Calculated properties

* 3C-SiC, migration of the O_C–V_C pair, q = +2: RPA+ on HSE06's orbitals (remark: r2SCAN's value in the smaller cell, where this and the later corrections are taken, differs from the larger cell's by 0.21 eV; this method missed its lab check) migration energy barrier for 3D percolation 5.11 eV
* Ba2CuO3 (Immm), O migration by the vacancy mechanism, charge: -2, path: the easiest: r²SCAN on a learned potential's paths activation barrier for hopping 1.12 eV
* BN, He migration by the interstitial mechanism, zinc-blende, charge 0: RPA+ on r²SCAN's orbitals (remark: this method missed its lab check) migration energy barrier for 3D percolation 2.39 eV
* anatase TiO₂ (#141), Cl hopping between interstitial positions, q = -1: HSE06 migration barrier in the (0 0 1) plane 0.57 eV
* BeO, Ti migration by the interstitial mechanism, wurtzite, charge +2, unpaired electrons: 2: RPA+ on r²SCAN's orbitals (remark: this method missed its lab check) migration barrier in the (0 0 1) plane 1.07 eV
* zircon-type HfSiO₄ (#141), S hopping between interstitial positions, q = +2: HSE06 migration energy barrier along the [0 0 1] direction 1.73 eV
* Nb₃S₄ (#176), S hopping between interstitial positions, path: the easiest: r²SCAN on a learned potential's paths activation barrier for hopping 0.70 eV
* InP, S hopping between interstitial positions, q = 0: r2SCAN migration energy (Em) for three-dimensional transport 0.91 eV